When MnPd6In in I4mm is calculated with r2SCAN, the elastic modulus c11 is 194 GPa, the elastic modulus c12 is 140 GPa, the elastic modulus c13 is 147 GPa, the elastic modulus c33 is 190 GPa, the elastic modulus c44 is 80.5 GPa and the elastic modulus c66 is 69.2 GPa.
We ran r2SCAN on the zirconium aluminum carbide Zr2Al4C5 in R-3m and found that its elastic modulus c11 is 390 GPa, its elastic modulus c12 is 123 GPa, its elastic modulus c13 is 80.1 GPa, its elastic modulus c33 is 396 GPa, its elastic modulus c44 is 132 GPa and its elastic modulus c14 is 7.1 GPa.
When the scandium rhodium sulfide Sc3RhS6 in R-3 is calculated with r2SCAN, the elastic modulus c15 is -1.8 GPa.
We ran r2SCAN on the titanium indium aluminum nitride Ti4InAlN2 in P-6m2 and found that its elastic modulus c11 is 311 GPa, its elastic modulus c12 is 71.2 GPa, its elastic modulus c13 is 98.5 GPa, its elastic modulus c33 is 285 GPa and its elastic modulus c44 is 118 GPa.
When Cs2PdSb2 in Cmcm is calculated with r²SCAN+rVV10, the elastic modulus c11 is 26.6 GPa, the elastic modulus c12 is 13.6 GPa, the elastic modulus c13 is 7.4 GPa, the elastic modulus c22 is 28.3 GPa, the elastic modulus c23 is 19.4 GPa and the elastic modulus c33 is 38.4 GPa.
We ran r2SCAN on the lanthanum aluminum silicide La3Al4Si6 in P-3m1 and found that its elastic modulus c11 is 131 GPa, its elastic modulus c12 is 53.7 GPa, its elastic modulus c13 is 49.9 GPa, its elastic modulus c33 is 136 GPa, its elastic modulus c44 is 52.3 GPa and its elastic modulus c14 is 14.1 GPa.
When intermetallic Co4Rh in I4/m is calculated with r2SCAN, the elastic modulus c11 is 349 GPa, the elastic modulus c12 is 124 GPa, the elastic modulus c13 is 171 GPa, the elastic modulus c33 is 288 GPa, the elastic modulus c44 is 150 GPa and the elastic modulus c66 is 82.4 GPa.
We ran r²SCAN+rVV10 on Pb2P2Se6 in P21/c and found that its elastic modulus c46 is -2.2 GPa.
We ran r2SCAN on the calcium lanthanum palladium germanide CaLaPd5Ge2 in P4/mmm and found that its elastic modulus c11 is 138 GPa, its elastic modulus c12 is 78.7 GPa, its elastic modulus c13 is 91.7 GPa, its elastic modulus c33 is 152 GPa, its elastic modulus c44 is 46.9 GPa and its elastic modulus c66 is 26.1 GPa.
We ran r2SCAN on beta-Ca2SiO4 and found that its elastic modulus c11 is 190 GPa, its elastic modulus c12 is 54.5 GPa, its elastic modulus c13 is 70.6 GPa, its elastic modulus c22 is 230 GPa, its elastic modulus c23 is 65.0 GPa and its elastic modulus c33 is 189 GPa.
We ran r2SCAN on the cerium rhodium silicide Ce4Rh4Si3 in C2/c and found that its elastic modulus c46 is 8.1 GPa.
When the calcium gold indium silicide Ca3AuIn3Si2 in P-62m is calculated with r2SCAN, the elastic modulus c11 is 113 GPa, the elastic modulus c12 is 34.9 GPa, the elastic modulus c13 is 33.5 GPa, the elastic modulus c33 is 123 GPa and the elastic modulus c44 is 49.6 GPa.
We ran r2SCAN on the bismuth magnesium zinc oxide Bi3MgZn2O8 in P-1 and found that its elastic modulus c44 is 35.5 GPa, its elastic modulus c55 is 36.2 GPa, its elastic modulus c66 is 41.3 GPa, its elastic modulus c14 is -5.9 GPa, its elastic modulus c15 is 8.8 GPa and its elastic modulus c16 is -9.5 GPa.
When C20H24Cd2Cl4N2O4 in P-1 is calculated with r²SCAN+rVV10, the elastic modulus c24 is 3.1 GPa, the elastic modulus c25 is 3.3 GPa, the elastic modulus c26 is 0.9 GPa, the elastic modulus c34 is -3.1 GPa, the elastic modulus c35 is 1.7 GPa and the elastic modulus c36 is -0.5 GPa.
We ran r2SCAN on intermetallic HfTi4Ir5 in P4/mmm and found that its elastic modulus c11 is 394 GPa, its elastic modulus c12 is 141 GPa, its elastic modulus c13 is 176 GPa, its elastic modulus c33 is 378 GPa, its elastic modulus c44 is 81.0 GPa and its elastic modulus c66 is 71.5 GPa.
We ran r2SCAN on the barium calcium germanide BaCa2Ge4 in Immm and found that its elastic modulus c44 is 31.8 GPa, its elastic modulus c55 is 27.8 GPa and its elastic modulus c66 is 41.3 GPa.